Calculated properties

MgPt8Ag [C2/m] | GGA-PBE | density 17.86 g/cm³ | energy above competing phases 18 meV/atom | cohesive energy 5.08 eV/atom | states at Fermi level 0.96 per eV per atom
LiScBe2Si2 [P-3m1] | r²SCAN | bulk modulus 87 GPa
face-centered tetragonal In | r2SCAN+rVV10 | density of states within about 0.4 eV of the Fermi level 0.413 states/eV per atom
OsAsTe [P2₁/c] | r²SCAN | energy above competing phases 60 meV/atom | cohesive energy 4.63 eV/atom
BaGeSe₃ [P2₁], ISPIN = 1 | r2SCAN+rVV10 | density 5.02 g/cm³ | cohesive energy 4.07 eV/atom [observed: BaGeSe3 (orthorhombic): density = 4.98 g/cm³ (x-ray)]
Cs₂NiPdF₆ [Fm3̄m] | r2SCAN+U | volume 15.6 Å³ per atom
Cu2PtCl6 [C2/m] | r2SCAN+rVV10 | density 4.54 g/cm³ | energy above competing phases 21 meV/atom | cohesive energy 3.18 eV/atom
TaBe2B5 [P-4m2] | r²SCAN | net magnetic moment 0.00 μB per atom